| formula | space group | theory | result |
|---|---|---|---|
| At2 Ti1 | P-3m1 | r²SCAN+rVV10 | unit cell volume (Z = 1) 108.4 Å³ |
| silicon disulfide | Pna2₁ | LDA | unit cell volume (12 atoms) 243.7 Å³ |
| Pr6ZnN4 | Cmcm | r2SCAN | unit cell volume 917.4 Å³; number of atoms in the cell 44 |
| defect chalcopyrite CdAl2S4 | I-4 | PET-MAD-S 1.6 (machine-learned potential) | unit cell volume (Z = 2) 318.1 Å³; volume per atom 22.72 Å³ |